Calculations on SbSe<sub>2</sub> (C2/m) with r²SCAN+rVV10 yield a barrier height for layer gliding of 2.30 meV Å⁻² and a sliding energy barrier (higher value if there are two interlayer gaps) of 2.30 meV Å⁻².